DFT results

Crystal  Space group  System  Theory  Remark  Result  experimental value
AuAlO2  R-3m  -  r2SCAN shifted to the HSE06 gap  -  refractive index at 589 nm (across c) 3.25; refractive index at 589 nm (along c) 2.38  -
YScN2  R-3m  -  r2SCAN meta-GGA  -  mean on site force constant (Y) 243 N/m; mean on site force constant (Sc) 191 N/m; mean on site force constant (N) 164 N/m  -
BaAu8Zn4  I4/mmm  -  r2SCAN meta-GGA  -  permittivity at 633 nm (ε1) -19; permittivity at 633 nm (ε2) 16  -
double perovskite La2CoFeO6  R-3, no. 148  -  r2SCAN+U  -  electron mass (in the ab plane) 1.3 m_e; electron mass (along c) 1.3 m_e  -
CsCuHfS3  Pnma, no. 62  -  r2SCAN meta-GGA  -  shear modulus 24 GPa; Young's modulus 61 GPa  -
C7H9NO3  P212121, no. 19  -  r2SCAN+rVV10 shifted to the HSE06 gap  -  refractive index at long wavelengths 1.66; electronic permittivity 2.76; refractive index at 589 nm 1.69; birefringence at long wavelengths 0.053; birefringence at 589 nm 0.057; Abbe number 35  -
W3MoSe4S4  P3m1, no. 156  -  HSE06 with spin–orbit coupling  -  undoped Seebeck coefficient (600 K) -249 μV/K; undoped Seebeck coefficient (900 K) -205 μV/K  -
Rb6H4IBr  C2/m, no. 12  -  r2SCAN meta-GGA  -  energy of formation -0.79 eV per atom  -
BaZrSe2S  P4/mmm, no. 123  -  r2SCAN+rVV10  -  band centre from the valence band top (filled shells, S 3p) -2.52 eV  -
MgAl2(CN2)4  R-3m, no. 166  -  r2SCAN+rVV10  -  energy of formation -0.52 eV per atom  -
BeNiHfS4  P3m1, no. 156  -  r2SCAN+rVV10  -  energy of formation -1.11 eV per atom  -
GexMg1−xTe (x = 0.867)  R3m, no. 160  random solid solution  HSE06 hybrid DFT  -  gaps to the conduction edge at other points (zone-boundary point k = (0, 0, 1.5)) 1.28 eV; gaps to the conduction edge at other points (near k = (0.37, 0, 0.44)) 1.29 eV  -
CaTaWO6  P42nm, no. 102  at 600 K  r2SCAN+U  -  cubic forces at classical thermal displacements percent of harmonic 20; four phonon percent of heat carrying phonons scattering 13; tunnelling percent of conductivity 21  -
InV3O9  C2/c  (101) surface  RPBE  relaxed again to a volume 9% larger than its try's  adsorption energy of H2O by RPBE -0.75 eV  -
SrZnIn2  Cmcm, no. 63  -  r2SCAN meta-GGA  -  resistivity times mean free path along worst axis 22.1 ×10⁻¹⁶ Ω m²  -
Ca3MgP  P21/m, no. 11  -  r2SCAN+rVV10  -  elastic constant (C11) 69.9 GPa; elastic constant (C12) 18.9 GPa; elastic constant (C13) 18.2 GPa; elastic constant (C22) 49.9 GPa; elastic constant (C23) 22.7 GPa; elastic constant (C33) 52.5 GPa  -
Hf4SnS3Se7  P3m1, no. 156  +0.8% uniaxial strain along [1-100]  r2SCAN+D3(BJ)  -  volume 24.5 Å³ per atom  -
AgCuCdSiSe4  I-4, no. 82  F_Se  HSE06 hybrid DFT  -  transition level above valence band (+1/0) 1.36 eV; transition level below conduction band (+1/0) 0.01 eV  -
YTl2BiSe3S  Pm, no. 6  -  r2SCAN meta-GGA  -  static permittivity 47.3  -
Pm2O3  P-3m1, no. 164  -  r2SCAN meta-GGA  4f levels left out  energy above hull 11 meV/atom; density 7.45 g/cm³  density 7.53 g/cm³ (hexagonal)
CuMgP2O7  P21/c  -  r2SCAN+U  -  largest spin moment within a sphere 0.76 μB; best other order less best altermagnet -0.2 meV per magnetic atom  -
PtAg5  P-6m2  -  EAM (force field)  -  bulk modulus 122 GPa  -
GeSbS3  R-3, no. 148  on the lattice of GeSbSe3  SevenNet-l3i5+D3(BJ) (machine-learned potential)  -  lowest optical phonon at the zone centre (negative if imaginary) 37.70 cm⁻¹  -
CaLaSi2  Pmc21, no. 26  -  r2SCAN meta-GGA  -  field gradient Vzz (Ca) 0.69 ×10²¹ V/m²; field gradient's asymmetry (Ca) 0.25; quadrupole coupling size (Ca) 0.684 MHz; highest NQR line (Ca) 0.146 MHz; field gradient Vzz (La) 7.27 ×10²¹ V/m²; field gradient's asymmetry (La) 0.27  -
Sr2NiPt3Si4  P-4m2, no. 115  -  PET-OMat-S (machine-learned potential)  -  lowest optical phonon at the zone centre (negative if imaginary) 48.17 cm⁻¹  -
Mo2SeS3  P-6m2, no. 187  at 600 K  r2SCAN+rVV10  -  median speed (heat carriers along the best direction) 3.0 km/s; median lifetime (heat carriers along the best direction) 16 ps  -
a-Si0.69P0.16B0.15O2.005  -  -  r2SCAN+rVV10  a learned potential made the glass; the cells have voids  Cahill-Pohl minimum thermal conductivity at 300 K 0.98 W/(m K); Cahill-Pohl minimum thermal conductivity at high temperature 1.1 W/(m K); longitudinal speed of sound 5.44 km/s; transverse speed of sound 3.23 km/s  -
Co2Si(001) (Pnma)/ZnPtF6(01-12) (R-3) stack  -  -  r2SCAN+rVV10  this method failed a lab check: work of separation  work of separation 1.19 J/m²  -
Cs3Sr2NpO6  C2/m, no. 12  -  r2SCAN+U  -  energy above hull 0.0 meV/atom; density 6.23 g/cm³  -
Li5BrCl4  C2/m, no. 12  -  r2SCAN meta-GGA  -  hole mass (along b) 0.44 m_e; hole mass (at 4° from a) 9.3 m_e; hole mass (at 4° from the normal to the ab plane) 22 m_e  -
K2NpSnO6  Fm-3m, no. 225  -  r2SCAN meta-GGA  -  volume 14.1 Å³ per atom  -
PrFe4P12  Im-3, no. 204  -  vdW-DF-cx  -  energy of formation -0.70 eV per atom  -